Simulation summary

Calculations on aluminium niobate (C2/c, #15) with r2SCAN meta-GGA yield a conventional cell volume of 227.2 Å³, a number of atoms in the cell of 24 and a volume per atom of 9.465 Å³.

With rVV10, we obtain for manganese trichloride (P3$_{2}$12, #153) (remark: not the ground state) a volume of the conventional unit cell (Z = 6) of 555.7 Å³.

With r2SCAN meta-GGA, we obtain for CsRbSn2O3 (C2) a unit cell volume (Z = 4) of 695.7 Å³ and a volume per atom of 24.85 Å³.

With revPBE, we obtain for C15 V$_{2}$Ta (Fd$\bar{3}$m, #227) a volume of the conventional unit cell of 368.9 Å³ and a number of formula units Z of 8.